Computed values

r²SCAN+rVV10 predicts that C10H9NO6Zn (space group P-1, #2) has an electron effective mass parallel to the layers of 3.9 m₀, a density of states effective mass for electrons of 3.9 m₀, a 300 K effective density of conduction-band states NC of 1.9e+20 per cm³, an energy separation to the next conduction band of 0.07 eV, a hole mass of 19 m₀ and a hole mass mh along the layers of 29 m₀.

HSE06 predicts that PbHg2ZnF8 (space group P2/m) has a calculated minimum direct band gap of 4.37 eV, a calculated band gap in the presence of spin-orbit coupling of 3.59 eV and a calculated lowest direct bandgap including spin-orbit interaction of 4.32 eV.

r2SCAN predicts that Al5O8 (space group P6_3mc, #186) (remark: may be too low, without LO-TO splitting) has a phonon cut-off frequency ν_max of 854 cm^-1.

r²SCAN+rVV10 predicts that BiSbSi2Te6 (space group R3, #146) has an E_f of -0.18 eV/atom.